DFT results

r²SCAN run on LiMn3S6 [C2/m, No. 12] finished: computed band gap of the insulating spin channel = 0.94 eV